Simulation summary

Task: estimate the r2SCAN result for LaAgAu in #51.
Answer: Drude plasma energy ħΩ_p 4.19 eV, root-mean-square Fermi velocity 4.63 ×10⁵ m/s, bulk resistivity × electron mean free path 14.3 ×10⁻¹⁶ Ω m², ω_p,min 3.76 eV, maximum plasma energy ħω_p 4.59 eV and ρ × λ (best axis) 11.4 ×10⁻¹⁶ Ω m²

Task: estimate the r2SCAN+rVV10 result for the (10-11) surface of Ba2CaTe3 in P-3m1 (ending in half a plane of Te over Ba, Te and Ca, from the bulk band edges).
Answer: CBM depth below vacuum 3.0 eV

Task: estimate the r2SCAN+rVV10 result for MgInAs in #166.
Answer: volume-normalised absorption cross-section of a small spherical particle in water over 400–700 nm 9.9 μm²/μm³ and volume-normalised absorption cross-section of a small spherical particle in water over 700–1350 nm 1.7 μm²/μm³

Task: estimate the PET-OMat-S (machine-learned potential) result for GaAlInB2N5 in #8 (-0.8% isotropic strain within the (001) plane).
Answer: V/N 10 Å^3/atom

Q: What does r2SCAN+rVV10 give for Rb3Sm2HoTe6 in #12?
A: The average electron effective mass is 0.49 m0.

Task: estimate the r2SCAN+rVV10 result for P63/mmc AuSn(0001) on Fdd2 Au2O3(010), fit 2.
Answer: minimum distance across the interface d_min 2.08 Å and interface dipole potential -1.92 eV

Q: What does r2SCAN give for Ba3Pd3Ge in #63?
A: The color coordinate L* is 72, the colour parameter a* is 0.00, the CIELAB b* is 2 and the C* value in CIELAB color space is 2.

Task: estimate the HSE06 result for LaNiIrO6 in #149.
Answer: calculated min. direct gap 1.69 eV

Task: estimate the r2SCAN+rVV10 result for KHg2InBr8 in #2.
Answer: EFG V_zz (K) -1.41 ×10²¹ V/m², EFG asymmetry parameter η at the K site 0.54, magnitude of C_Q(K) 2.05 MHz, highest nuclear quadrupole resonance frequency of potassium 1.08 MHz, EFG V_zz (In) -10.9 ×10²¹ V/m² and EFG asymmetry parameter η at the In site 0.06

Task: estimate the AMSET without the carriers' screening of phonons (r2SCAN's bands fitted to HSE06's, with spin-orbit coupling) result for Sr2Sn in #62 (temperature: 600, bands: hse06, carriers: electrons, doping: 19).
Answer: S (AMSET, n_e = 10¹⁹ cm⁻³, T = 600 K) -279 uV/K

Q: What does r2SCAN with HSE06 band edges give for the fluorine vacancy in AgSbF6 in #206?
A: The zero-phonon line energy E_ZPL for capture of an electron by the defect with charge +1 is 2.11 eV, the lattice relaxation energy for electron capture by the +1 charge state is 1.55 eV, the mean phonon energy ħω for electron capture at q = +1 is 38 meV and the classical NMP barrier (e⁻ capture, initial charge state +1) is 0.05 eV.

Task: estimate the BEEF-vdW result for Hf5ZrN2 in #5.
Answer: density of states within about 0.2 eV of the Fermi energy 0.713 states/eV per atom

Q: What does r2SCAN give for BaMg2PtIn in #107?
A: The bulk modulus is 47 GPa.

Task: estimate the r2SCAN result for Cr6Ni16Si7 in Fm-3m.
Answer: EFG V_zz (Cr) 2.02 ×10²¹ V/m², EFG asymmetry parameter η at the Cr site 0.13, magnitude of C_Q(Cr) 7.33 MHz and highest nuclear quadrupole resonance frequency of chromium 3.67 MHz

Task: estimate the HSE06+BSE result for beta-Zn2V2O7 (shear strain of +1.8% between the [010] and [100] directions).
Answer: electron–hole binding energy of the lowest direct excitonic state 1.105 eV, first bright exciton energy E_X 2.928 eV and refractive index at λ = 589 nm from the Bethe–Salpeter equation 2.231

Q: What does r2SCAN give for BaAlSi4O3N5 in #36?
A: The root mean square displacement (RMSD) of Ba along the crystallographic a axis at 298 K is 0.120 Å, the rms displacement of Ba along the b axis at 298 K is 0.118 Å, the √⟨u_c²⟩ of Ba at 298 K is 0.090 Å, the root mean square displacement (RMSD) of Al along the crystallographic a axis at 298 K is 0.068 Å, the rms displacement of Al along the b axis at 298 K is 0.060 Å and the √⟨u_c²⟩ of Al at 298 K is 0.071 Å.

Task: estimate the r2SCAN+rVV10 result for LuZnAsO in #166.
Answer: V/N 17 Å^3/atom

Task: estimate the r2SCAN result for Ba2RhIrN2 in #47 (remark: metallic, and in good metals electrons carry most of the heat).
Answer: Pugh's ductility index (B/G) 2.32, longitudinal sound velocity 4.56 km s⁻¹, speed of sound (transverse waves) 2.38 km s⁻¹, average elastic wave velocity v_m 2.67 km s⁻¹, Debye temperature (Θ_D) 289 K and κ_min 0.69 W/mK

Task: estimate the r2SCAN+rVV10 result for Ba2Bi2O2Te3 in #12.
Answer: pressure coefficient of the highest-frequency mode 1.2 cm-1/GPa, mode gamma of the highest-energy phonon 0.09, minimum of −∂ln ω_i/∂ln V over modes with ω_i ≥ 50 cm-1 0.08 and bulk modulus B 36 GPa

Q: What does r2SCAN give for Sr2Pd4Sb3P in #115?
A: The electronic density of states at the Fermi level N(E_F) is 0.45 per eV per atom.

Task: estimate the r2SCAN result for Zr6O in #162.
Answer: formation energy from the elements -0.9 eV per atom

Task: estimate the HSE06 result for the Ag2CuIn4 (110) surface in #12 (d_slab = 12.2 Å).
Answer: calculated band gap E_g 0.0 eV

Task: estimate the HSE06 result for Ag2Nb2Se5S in #38 (remark: doubtful: it includes the strain energy of another functional's geometry).
Answer: energy relative to the composition-weighted average of AgNbSe3 and AgNbS3 in their Cmcm forms 1.818 meV atom⁻¹

Q: What does PBE+U give for GdNi3In6 in Pmmn?
A: The magnetic moment per atom is 0.7 μB/atom.

Task: estimate the MACE-MPA-0 (machine-learned potential) result for TiCo2Sn in #123 (-1% isotropic strain within the (001) plane) (remark: without LO-TO splitting).
Answer: highest Γ-point phonon frequency 252 cm-1

Q: What does r2SCAN+rVV10 give for Sn2TeSe3 in #31?
A: The bulk modulus is 31 GPa.

Q: What does r2SCAN+rVV10 give for K3HoY2Se6 in #12 (remark: 4f levels left out)?
A: The calculated min. direct gap is 2.77 eV.

Q: What does r2SCAN give for La6Fe13Sn in #140?
A: The V/N is 20 Å^3/atom.

Task: estimate the r2SCAN+rVV10 result for Cs2Ce2NpS6 in #12.
Answer: electron mass parallel to the b-axis 10 m0 and effective mass m_n* for electrons 4° away from the a axis 26 m0

Task: estimate the r2SCAN with HSE06 band edges result for the lithium interstitial in wurtzite BeTe (at the allowed chemical potentials that minimize its formation energy).
Answer: formation energy at the VBM for charge state +1 0.07 eV and formation energy at the VBM for charge state 0 2.92 eV

Task: estimate the r2SCAN result for Cr2Ti6N8Te in #65.
Answer: V/N 12 Å^3/atom

Q: What does r2SCAN+U give for InWO4 in P21/c?
A: The Pugh's ductility index (B/G) is 2.26, the longitudinal sound velocity is 6.33 km s⁻¹, the speed of sound (transverse waves) is 3.34 km s⁻¹, the average elastic wave velocity v_m is 3.73 km s⁻¹, the Debye temperature (Θ_D) is 484 K and the κ_min is 1.4 W/mK.